Computed values

Task: estimate the SevenNet-0 (machine-learned potential) result for TiMnPd6Zn8 in I4/mmm.
Answer: conventional cell volume (32 atoms) 463.4 Å³

Q: What does PET-MAD-S 1.6 (machine-learned potential) give for Li₂AgSn in F4̄3m?
A: The conventional cell volume is 279.6 Å³ and the number of formula units Z is 4.